Computed values

Within r2SCAN meta-GGA, V2RaH6 (Fd-3m, No. 227) is found to have a unit cell volume of 808.6 Å³ and a number of atoms in the cell of 72.

alpha-Sn (Fd-3m) was studied in GFN1-xTB (tight binding), where its unit cell volume equals 275.4 Å³, its number of atoms in the cell equals 8 and its volume per atom equals 34.43 Å³.

ZrTiPb2O6 (P4/mmm, No. 123) was studied in DFT-LDA, where its unit cell volume equals 128.7 Å³ and its number of formula units Z equals 1.

Within r2SCAN+rVV10, Cs4Bi2CdCl12 (R-3m) is found to have a unit cell volume (hexagonal axes, 57 atoms) of 1815 Å³.

AlSc2InN4 (P-4m2, No. 115) was studied in DFT-LDA, where its unit cell volume equals 105.7 Å³, its number of formula units Z equals 1 and its volume per atom equals 13.22 Å³.

BaSr2PbO5 (P-42m) was studied in HSE06 hybrid DFT, where its unit cell volume (9 atoms) equals 174.8 Å³.

Within r2SCAN meta-GGA, MgScGaSe4 (P222) is found to have a unit cell volume of 192.3 Å³ and a number of atoms in the cell of 7.

Ga3AlO6 (R-3) was studied in r2SCAN meta-GGA, where its unit cell volume (hexagonal axes) equals 561.0 Å³ and its number of formula units Z equals 6.

Within BEEF-vdW, Ni3Hf4 (P6/mmm, No. 191) is found to have a unit cell volume (Z = 1) of 117.1 Å³.

Within r2SCAN meta-GGA, ZnPdLaSi2 (I-4m2, No. 119) is found to have a unit cell volume of 182.1 Å³ and a number of atoms in the cell of 10.

LuPbS2 (R-3m, No. 166) was studied in r2SCAN meta-GGA, where its unit cell volume (hexagonal axes, 12 atoms) equals 297.5 Å³.

Within HSE06 hybrid DFT, ZnGeP2 (Pmc21, No. 26) is found to have a unit cell volume (Z = 2) of 161.0 Å³ and a volume per atom of 20.13 Å³.

Within r2SCAN meta-GGA, NbBiSe (C2/m, No. 12) is found to have a unit cell volume (Z = 4) of 288.8 Å³ and a volume per atom of 24.07 Å³.

Within rev-vdW-DF2, BAlP2 (R3m, No. 160) is found to have a unit cell volume (hexagonal axes) of 193.7 Å³, a number of formula units Z of 3 and a volume per atom of 16.14 Å³.

Within vdW-DF-cx, Ge4SPoTe2 (Fmm2, No. 42) is found to have a unit cell volume of 858.8 Å³, a number of atoms in the cell of 32 and a volume per atom of 26.84 Å³.

Within DFT (PBE), beta-Sc is found to have a unit cell volume (2 atoms) of 49.74 Å³.

NiAs-type IrSb was studied in vdW-DF3-opt2, where its unit cell volume (4 atoms) equals 78.95 Å³ and its volume per atom equals 19.74 Å³.

Within DFT-LDA, Al4NAs2P (P3m1, No. 156) is found to have a unit cell volume (8 atoms) of 147.3 Å³ and a volume per atom of 18.41 Å³.

AuAgK2 (Fm-3m, No. 225) was studied in r2SCAN+rVV10, where its unit cell volume equals 479.8 Å³ and its number of atoms in the cell equals 16.

NaSn2Te3 (Pnma) was studied in r2SCAN+rVV10, where its unit cell volume equals 743.8 Å³ and its number of formula units Z equals 4.

RhCu3 (I4/mmm) was studied in DFT (PBEsol), where its unit cell volume (Z = 2) equals 97.05 Å³.

ordered InTe0.5S0.5 (Fmmm, No. 69) was studied in PET-MAD-S 1.6 (machine-learned potential), where its unit cell volume equals 958.3 Å³, its number of atoms in the cell equals 32 and its volume per atom equals 29.95 Å³.

Within MACE-MPA-0+D3(BJ) (machine-learned potential), CaMgP2TeSe5 (P1) is found to have a unit cell volume of 256.9 Å³ and a number of atoms in the cell of 10.

ZnRh3LaSi (P-6m2, No. 187) was studied in DFT (PBEsol), where its unit cell volume (Z = 1) equals 99.36 Å³.